Simulation summary

C2HfV2 (R-3m), uniaxially strained by -3% along [11-20] by PET-OMAD-S (machine-learned potential) -> E(ε) − E(0) 11.66 meV per atom, axial stress under uniaxial loading (tensile positive) -11.68 GPa
Al2Co3Fe (P4/mmm), uniaxially strained by +0.5% along [001] by MACE-MPA-0 (machine-learned potential) -> E(ε) − E(0) 0.168 meV per atom, axial stress under uniaxial loading (tensile positive) 0.927 GPa
ordered Mg0.5Cd0.5Se (P-4m2), -1.5% isotropic strain within the (100) plane by r2SCAN -> E(ε) − E(0) 2.977 meV per atom, average in-plane normal stress (+ tensile, − compressive) -1.147 GPa
AlAs2B (P-4m2), -1.5% isotropic strain within the (001) plane by r²SCAN+D3(BJ) -> E(ε) − E(0) 4.913 meV per atom, average in-plane normal stress (+ tensile, − compressive) -2.994 GPa
Hg2Pb3S2Te3 (Cm), +1.6% strain along [010], no Poisson relaxation by PBEsol -> E(ε) − E(0) 0.921 meV per atom, axial stress under uniaxial loading (tensile positive) 0.699 GPa
B3Hf2Nb2 (C2/m), +2% isotropic strain within the (001) plane by r2SCAN (remark: doubtful) -> E(ε) − E(0) 11.31 meV per atom
Al3B3N3P2Sb (P31m), +1.5% biaxial strain in (0001), no Poisson relaxation by PET-OMat-S (machine-learned potential) -> E(ε) − E(0) 6.131 meV per atom, average in-plane normal stress (+ tensile, − compressive) 5.131 GPa
Pb7SSe5Te (R3m), uniaxially strained by +3% along [0001] by GFN1-xTB (tight binding) -> E(ε) − E(0) 2.237 meV per atom, axial stress under uniaxial loading (tensile positive) 0.931 GPa
tritin tetraoxide (P21/c), +3.6% isotropic strain within the (100) plane by rVV10 -> E(ε) − E(0) 17.49 meV per atom, average in-plane normal stress (+ tensile, − compressive) 4.276 GPa
cubic spinel trigermanium tetranitride, uniaxially strained by +1% along [001] by PBEsol -> E(ε) − E(0) 0.867 meV per atom, axial stress under uniaxial loading (tensile positive) 2.792 GPa
ordered Cd0.2Hg0.8Se0.2Te0.8 (R3m), +1.5% isotropic strain within the (11-20) plane by HSE12s -> E(ε) − E(0) 3.359 meV per atom, average in-plane normal stress (+ tensile, − compressive) 1.074 GPa
Pd3V (Pm-3m), +1% isotropic strain within the (001) plane by MACE-MPA-0 (machine-learned potential) -> E(ε) − E(0) 2.277 meV per atom, average in-plane normal stress (+ tensile, − compressive) 2.370 GPa
AlLu4Mg3 (P4/mmm), +2.4% isotropic strain within the (001) plane by PET-OMat-S (machine-learned potential) -> E(ε) − E(0) 4.240 meV per atom, average in-plane normal stress (+ tensile, − compressive) 1.250 GPa
BeCd7S6Se2 (P3m1), +2% biaxial strain in (11-20), no Poisson relaxation by PBEsol (remark: doubtful: two programs disagree under PBEsol) -> E(ε) − E(0) 7.572 meV per atom
Na2ScTiO4 (P2/m), +2.4% biaxial strain in the (001) plane, other dimensions held by MACE-MPA-0 (machine-learned potential) -> E(ε) − E(0) 10.77 meV per atom, average in-plane normal stress (+ tensile, − compressive) 5.910 GPa
SnSi3 (R3m), +1.6% biaxial strain in the (0001) plane, other dimensions held by PBEsol -> E(ε) − E(0) 6.318 meV per atom, average in-plane normal stress (+ tensile, − compressive) 2.737 GPa
As2S2Se (R3m), +0.5% isotropic strain within the (0001) plane by rev-vdW-DF2 -> E(ε) − E(0) 0.412 meV per atom, average in-plane normal stress (+ tensile, − compressive) 0.650 GPa
YAP (yttrium monoaluminate), -0.5% isotropic strain within the (001) plane by PET-MAD-S 1.6 (machine-learned potential) -> E(ε) − E(0) 0.598 meV per atom, average in-plane normal stress (+ tensile, − compressive) -1.895 GPa
AlGa2NP2 (I-4m2), +3% strain along [001], no Poisson relaxation by r²SCAN+rVV10 -> E(ε) − E(0) 7.950 meV per atom, axial stress under uniaxial loading (tensile positive) 5.006 GPa
ordered SrAuP0.5As0.5 (P-6m2), uniaxially strained by +1.2% along [11-20] by r2SCAN -> E(ε) − E(0) 1.328 meV per atom, axial stress under uniaxial loading (tensile positive) 1.508 GPa
2H-MoTe2 (P63/mmc), +2.4% shear strain between [11-20] and [0001] by r²SCAN+rVV10 -> E(ε) − E(0) 0.840 meV per atom, shear stress component 0.430 GPa
CdMg4O6Zn (P-3m1), -2.4% strain along [0001], no Poisson relaxation by r2SCAN -> E(ε) − E(0) 6.458 meV per atom, axial stress under uniaxial loading (tensile positive) -8.376 GPa
PoSe3 (Im-3m), +2.25% biaxial strain in (001), no Poisson relaxation by MS0 (remark: doubtful) -> E(ε) − E(0) 11.23 meV per atom
In3Ga5P2As6 (R3m), +2.4% shear strain between [1-100] and [0001] by PET-OMAD-S (machine-learned potential) -> E(ε) − E(0) 1.192 meV per atom, shear stress component 0.646 GPa